With HSE06, we obtain for Ta2Nb2W4BC3 in Cm a cell volume of 315.5 Å³, a number of atoms in the cell of 24 and a volume per atom of 13.14 Å³.
Calculations on CsAg2Te2 in P4/nmm with r2SCAN yield a cell volume (10 atoms) of 303.7 Å³.
Calculations on K2LiYI6 in Fm-3m with HSE06 yield a cell volume (40 atoms) of 1687 Å³ and a volume per atom of 42.18 Å³.
With PBEsol, we obtain for Pb$_{4}$SeTe$_{3}$ in Pmmm, No. 47 a cell volume of 257.6 Å³, a number of formula units Z of 1 and a volume per atom of 32.20 Å³.